DFT results

formula, functional, remark, result
HoMg (100) deposited on Sb2S3 (100), r2SCAN+rVV10, this method failed a lab check: work of separation, interfacial work of separation 4.44 J/m^2
Cu2SiS3 (010) deposited on CsH (110), r2SCAN+rVV10, -, interfacial work of separation 0.72 J/m^2; shortest nearest-neighbor distance across the interface 1.50 Å; interface dipole 1.88 eV
P4/mbm KAlF4(001) on P4/mmm TlAlF4(001), r2SCAN+rVV10, -, interfacial work of separation 0.658 J/m^2; shortest nearest-neighbor distance across the interface 2.64 Å; interface dipole -0.778 eV
PbSe (111) deposited on Fe2O3 (0001), r2SCAN+rVV10, -, interfacial work of separation 0.880 J/m^2; shortest nearest-neighbor distance across the interface 2.41 Å; interface dipole 0.672 eV
Ni3Se2 (10-11) deposited on LaSe (100), r2SCAN+rVV10, -, interfacial work of separation 1.65 J/m^2; shortest nearest-neighbor distance across the interface 2.56 Å; work function of Ni3Se2 minus that of LaSe 2.29 eV
MgO2H2 (0001) deposited on rhombohedral Al2O3 (0001), r2SCAN+rVV10, -, interfacial work of separation 1.23 J/m^2; shortest nearest-neighbor distance across the interface 1.68 Å; interface dipole -3.93 eV
Fd-3m Pd13Te3(110) on F-43m CdSe(110), r2SCAN+rVV10, this method failed a lab check: work of separation, interfacial work of separation 1.27 J/m^2
Si (110) deposited on Sc2O3 (110), r2SCAN+rVV10, -, interfacial work of separation 1.19 J/m^2; shortest nearest-neighbor distance across the interface 1.70 Å; interface dipole 2.73 eV
AlGaAs2 (001) [zincblende (100)] deposited on BaHfN2 (001), r2SCAN+rVV10, -, interfacial work of separation 1.35 J/m^2; shortest nearest-neighbor distance across the interface 1.93 Å
P42/mnm MgF2(100) on I-42d CuPN2(101), r2SCAN+rVV10, -, interfacial work of separation 0.770 J/m^2; shortest nearest-neighbor distance across the interface 1.93 Å; interface dipole 0.667 eV
Mo2GaC (0001) deposited on SrMg2Sb2 (0001), r2SCAN+rVV10, this method failed a lab check: work of separation, interfacial work of separation 2.29 J/m^2
BiInO3 (110) deposited on Mg2NF (001), r2SCAN+rVV10, -, interfacial work of separation 1.03 J/m^2; shortest nearest-neighbor distance across the interface 1.97 Å; interface dipole -0.23 eV
CuZn (110)/Mg-terminated KMgF3 (001) interface, r2SCAN+rVV10, this method failed a lab check: a work of adhesion's change between two substrates, "interfacial work of separation 0.44 J/m^2; effective work of adhesion min(W_sep, 2γ_metal) 0.44 J/m^2; wetting angle θ 137 degrees"
"CuTe (001) deposited on TiSi (001), fit 2", r2SCAN+rVV10, -, interfacial work of separation 0.852 J/m^2; shortest nearest-neighbor distance across the interface 2.70 Å; work function of CuTe minus that of TiSi 0.831 eV
P6222 TaGe2(0001) on P-3c1 Mg4Ta2O9(0001), r2SCAN+rVV10, this method failed a lab check: work of separation, interfacial work of separation 1.25 J/m^2
"SiC (110) [F-43m] deposited on SrS (100), fit 2", r2SCAN+rVV10, -, interfacial work of separation 0.727 J/m^2; shortest nearest-neighbor distance across the interface 2.38 Å; interface dipole 2.21 eV
Cmcm NiB(111) on R-3m CuInO2(01-12), r2SCAN+rVV10, this method failed a lab check: work of separation, interfacial work of separation 1.64 J/m^2
"Na (110) deposited on NbB (001), fit 4", r2SCAN+rVV10, -, interfacial work of separation 1.15 J/m^2; shortest nearest-neighbor distance across the interface 2.79 Å; work function of Na minus that of NbB -0.470 eV
BaAg2 (011) deposited on AgAlSe2 (101), r2SCAN+rVV10, this method failed a lab check: work of separation, interfacial work of separation 1.13 J/m^2
LaGa2 (10-11) deposited on MoP2 (111), r2SCAN+rVV10, -, interfacial work of separation 2.29 J/m^2; shortest nearest-neighbor distance across the interface 2.32 Å; work function of LaGa2 minus that of MoP2 -1.15 eV
BAs (110) deposited on PtAs2 (110), r2SCAN+rVV10, -, interfacial work of separation 1.83 J/m^2; shortest nearest-neighbor distance across the interface 2.08 Å; interface dipole 0.38 eV
CaS (100) deposited on BaMg2Bi2 (0001), r2SCAN+rVV10, -, interfacial work of separation 0.823 J/m^2; shortest nearest-neighbor distance across the interface 2.55 Å; interface dipole -1.00 eV
MoSi2 (001) deposited on XeIF7 (001), r2SCAN+rVV10, this method failed a lab check: work of separation, interfacial work of separation 3.59 J/m^2
KMgH3 (110) deposited on hexagonal MoS2 (0001), r2SCAN+rVV10, -, interfacial work of separation 0.247 J/m^2; shortest nearest-neighbor distance across the interface 2.70 Å; interface dipole -0.0772 eV